Calculated properties

crystal  space group  theory  net spin magnetic moment including spin–orbit interaction [μB per formula unit]
Ba3Au4Sn2  C2/m  r2SCAN meta-GGA  0.44